PBEsol run on C15 Mo2Zr in Fd-3m, -2.4% biaxial strain in the (001) plane finished: crystallographic density Dx = 8.974 g/cm3, mean NN distance = 2.753 Å, shortest bond length from Mo to its first coordination sphere = 2.598 Å, longest Mo–neighbour distance in the first coordination sphere = 2.672 Å, relative change in the (001) interplanar spacing = 3.037 %; vs measured: unstrained Mo2Zr (C15 Laves, Fd-3m): density 8605 kg/m³ (polycrystal, X-ray density)
r2SCAN run on Re2YSiC in Cmcm finished: magnetization M = 0.00 μ_B/atom
r2SCAN run on Cs3CuFeO4 in C2/c finished: crystallographic density Dx = 5.22 g/cm3, E_coh = 3.85 eV/atom
HSE06 run on K2CSe3 in C2/c finished: calculated electronic band gap = 1.90 eV
r2SCAN run on zirconium germanate (ZrGeO4) in Cmmm finished: crystallographic density Dx = 5.67 g/cm3, ΔE vs. competing phases = 146 meV per atom, E_coh = 6.14 eV/atom
r2SCAN run on WB2O6 in C2 finished: formation energy per atom = -2.40 eV/atom
r2SCAN run on PtTiSi in F-43m, temperature: 300 finished: four-phonon contribution to the total scattering rate of heat-carrying phonons at 300 K (BTE, r2SCAN) = 3 %, phonon MFP at 50% of cumulative κL at 300 K from the Boltzmann transport equation with r2SCAN = 108.9 nm, κL(isotopically pure)/κL(natural) − 1 (r2SCAN, 300 K) = 4.6 %
HSE06 run on barium perrhenate (BaRe2O8) in R-3 finished: calculated Eg (direct) = 5.76 eV
PBE run on SrHgO2 in R-3m, -1.5% biaxial strain in the (0001) plane finished: calculated min. direct gap = 2.926 eV
PBEsol run on L12 Ga3Sc in Pm-3m, -2.25% biaxial strain in the (111) plane, other dimensions held (remark: doubtful) finished: average Fermi velocity = 6.096 10⁵ m/s
WC run on SiGe in P-6m2 finished: volume per atom = 21.4 Å^3/atom
PBEsol run on MoWTaAs3 in P3m1 finished: bulk modulus K = 201 GPa